First-principles data

* Zr-Ti-Cu compound ZrTiCu (P4/nmm), Ag_Ti center, on 1 of 8 sublattice sites: r2SCAN density of electronic states g(E) within roughly 0.4 eV on either side of the Fermi level 0.883 states/eV per atom
* Zr4Co7Ge6 (Im-3m): PBEsol density of electronic states g(E) within roughly 0.4 eV on either side of the Fermi level 0.558 states/eV per atom
* Hf3TiTa4Si4 (Amm2), -2% uniaxial strain along [010]: TPSS density of electronic states g(E) within roughly 0.4 eV on either side of the Fermi level 0.494 states/eV per atom
* La-Au-Zn-Ga compound La₂Au₄ZnGa₃ (P-4m2): r2SCAN+SOC density of electronic states g(E) within roughly 0.4 eV on either side of the Fermi level 0.532 states/eV per atom
* Ba-Mg-Au-Ag compound BaMg₂AuAg (I4mm), Sr_Ba center, on 1 of 5 sublattice sites: PBEsol density of electronic states g(E) within roughly 0.4 eV on either side of the Fermi level 0.518 states/eV per atom
* Nb2WMoSe8 (Pmm2), +1.5% uniaxial strain along [100]: r2SCAN+D3(BJ) density of electronic states g(E) within roughly 0.4 eV on either side of the Fermi level 0.397 states/eV per atom, energy difference ΔE with respect to the unstrained lattice 1.944 meV/atom, uniaxial tensile stress (negative in compression) 2.166 GPa
* Nb13PtB14 (C2): r2SCAN density of electronic states g(E) within roughly 0.4 eV on either side of the Fermi level 0.297 states/eV per atom
* W-Al compound WAl (Pm-3m): optB88-vdW density of electronic states g(E) within roughly 0.4 eV on either side of the Fermi level 1.094 states/eV per atom
* Fe-Co-Ni compound Fe₄CoNi₁₅ (P4/mmm), uniaxial strain ε = -1% along [110]: PBEsol density of electronic states g(E) within roughly 0.4 eV on either side of the Fermi level 0.990 states/eV per atom, electron spin polarization in an energy window around EF -63.85 %, maximum atom-resolved spin moment 2.862 Bohr magnetons, energy difference ΔE with respect to the unstrained lattice 0.920 meV/atom, uniaxial tensile stress (negative in compression) -3.118 GPa
* Zr₈NO₃ (C2/m), Cᵢ× center, 36-atom supercell: r2SCAN density of electronic states g(E) within roughly 0.4 eV on either side of the Fermi level 0.387 states/eV per atom
* Ga₃AsSb₂ (F222): r2SCAN density of electronic states g(E) within roughly 0.4 eV on either side of the Fermi level 0.363 states/eV per atom
* Mn-Cd compound Mn₃Cd₁₁ (C2/m): r2SCAN density of electronic states g(E) within roughly 0.4 eV on either side of the Fermi level 0.424 states/eV per atom, electron spin polarization in an energy window around EF -31.79 %, maximum atom-resolved spin moment 3.893 Bohr magnetons